Computed values

| formula | space group | theory | result |
|---|---|---|---|
| Al3Tb2Ge4 | Cmce, No. 64 | r2SCAN | energy above hull (E_hull) 55 meV atom⁻¹; N(EF) 0.23 per eV per atom; band-structure Sommerfeld coefficient γ_band 4.77 mJ/(mol K²); ρ 6.61 g/cm3 |
| RbAlSiO4 | Pna21 | r2SCAN | entropy of lattice vibrations at 50 K 18.2 J/(mol K); entropy of lattice vibrations at 100 K 48.3 J/(mol K); entropy of lattice vibrations at 200 K 100.1 J/(mol K); entropy of lattice vibrations at 298 K 142.8 J/(mol K); entropy of lattice vibrations at 600 K 238.7 J/(mol K); entropy of lattice vibrations at 1000 K 319.9 J/(mol K) |
| BiAg5Te6 | C2/m, No. 12 | r2SCAN+rVV10 | energy above hull (E_hull) 47 meV atom⁻¹; E_coh 2.84 eV/atom; N(EF) 0.53 per eV per atom; band-structure Sommerfeld coefficient γ_band 15.1 mJ/(mol K²); ρ 8.15 g/cm3; SOC-corrected formation energy -0.047 eV/atom |
| Au2IrLa5N | Cmc21, No. 36 | r2SCAN | energy above hull (E_hull) 21 meV atom⁻¹; E_coh 5.22 eV/atom; N(EF) 0.70 per eV per atom; band-structure Sommerfeld coefficient γ_band 14.85 mJ/(mol K²); ρ 8.52 g/cm3; SOC-corrected formation energy -0.954 eV/atom |
| Fe6ZnAl | Amm2 | r2SCAN | energy above hull (E_hull) 43 meV atom⁻¹; E_coh 4.20 eV/atom; N(EF) 0.51 per eV per atom; band-structure Sommerfeld coefficient γ_band 9.60 mJ/(mol K²); ρ 7.28 g/cm3 |
| InSc5 | Cmmm, No. 65 | r2SCAN | energy above hull (E_hull) 43 meV atom⁻¹; E_coh 3.97 eV/atom; N(EF) 0.56 per eV per atom; band-structure Sommerfeld coefficient γ_band 7.98 mJ/(mol K²); ρ 3.94 g/cm3 |
| Ir2Ce3B2N3 | I4/mmm, No. 139 | r2SCAN | energy above hull (E_hull) 11 meV atom⁻¹; E_coh 6.63 eV/atom; N(EF) 0.54 per eV per atom; band-structure Sommerfeld coefficient γ_band 12.7 mJ/(mol K²); ρ 10.04 g/cm3; SOC-corrected formation energy -1.337 eV/atom |
| Al2GaSb3 | C2221, No. 20 | PBEsol | min. optical phonon freq. at Γ (imag. as negative) 51.97 1/cm; orientation-averaged linear thermal expansion coefficient αL(300 K) 4.633 ppm/K; Grüneisen coefficient at a temperature of 300 K 0.561; isobaric heat capacity at 300 K 139.02 J/(mol K); entropy at 298.15 K 210.24 J/(mol K) |